Simulation summary

We ran LDA on Pt2LiZn (space group P4/mmm) and found that its unit cell volume (4 atoms) is 51.06 Å³ and its volume per atom is 12.77 Å³.
When Ca7PbO4Po4 (space group I-42m) is calculated with PET-MAD-S 1.6 (machine-learned potential), the volume of the conventional unit cell is 781.3 Å³ and the number of atoms in the cell is 32.
When NaLa2NbO6 (space group #146) is calculated with PBEsol, the unit cell volume (hexagonal axes) is 420.9 Å³ and the number of atoms in the cell is 30.
We ran HSE06 on HgMg3STe3 (space group P3m1) and found that its volume of the unit cell is 249.6 Å³ and its number of formula units Z is 1.
We ran SevenNet-0 (machine-learned potential) on MoFeGa (space group #107) (remark: doubtful: it relaxed to a cell whose proportions differ from the given one's by over 8%) and found that its unit cell volume (6 atoms) is 81.85 Å³ and its volume per atom is 13.64 Å³.
We ran r2SCAN+rVV10 on CsVI3 (space group #221) and found that its unit-cell volume is 187.0 Å³ and its number of formula units Z is 1.
When D022 VAl3 (space group #139) is calculated with PET-OMAD-S (machine-learned potential), the unit cell volume is 115.1 Å³, the number of formula units Z is 2 and the volume per atom is 14.39 Å³.
We ran optB86b-vdW on VP (space group #109) and found that its conventional cell volume is 105.4 Å³ and its number of atoms in the cell is 8.
When Li2Si (space group #166) is calculated with PBE, the cell volume (hexagonal axes) is 306.5 Å³ and the number of formula units Z is 6.
When MoSi2-type Ti2Zn is calculated with PBEsol, the unit-cell volume (6 atoms) is 93.94 Å³.
We ran PBE on KLaHf2O6 (space group #38) and found that its unit cell volume (Z = 2) is 277.6 Å³ and its volume per atom is 13.88 Å³.
When KLaTi2O6 (space group #38) is calculated with WC, the cell volume (20 atoms) is 236.9 Å³ and the volume per atom is 11.84 Å³.
We ran HSE06 on Ag2MgGeS2Te2 (space group #42) and found that its unit cell volume (Z = 4) is 863.0 Å³.
When α-SrAl2O4 is calculated with TPSS, the volume of the unit cell (28 atoms) is 390.8 Å³.
When δ-NbN is calculated with PBE, the unit cell volume (Z = 4) is 88.27 Å³.
When CaGa4 (space group #139) is calculated with PBEsol, the unit cell volume (10 atoms) is 195.9 Å³ and the volume per atom is 19.59 Å³.
We ran PET-OMat-S (machine-learned potential) on PbMnMgF6 (space group P312) and found that its unit cell volume is 138.0 Å³ and its number of atoms in the cell is 9.
We ran PET-OMat-S+D3(BJ) (machine-learned potential) on Hf3ZrS7Se (space group Cm) and found that its cell volume V is 527.6 Å³, its number of formula units Z is 2 and its volume per atom is 21.98 Å³.
When NbNi2Si2 (space group #139) is calculated with TM, the unit cell volume is 126.7 Å³, the number of atoms in the cell is 10 and the volume per atom is 12.67 Å³.
We ran LDA on In5AlN6 (space group #115) and found that its volume of the conventional unit cell is 171.7 Å³ and its number of atoms in the cell is 12.
When Sc2S2Te (space group #71) is calculated with HSE06, the volume of the conventional unit cell (Z = 2) is 251.2 Å³.
When CsGeSbCl6 (space group #149) is calculated with PBEsol, the cell volume V is 313.2 Å³ and the number of formula units Z is 1.
We ran r2SCAN on KZn2(BO3)Cl2 (space group #155) and found that its cell volume V (hexagonal axes, 27 atoms) is 559.4 Å³.
When CdZn2Se3 (space group #156) is calculated with PBEsol, the cell volume V is 290.4 Å³ and the number of atoms in the cell is 12.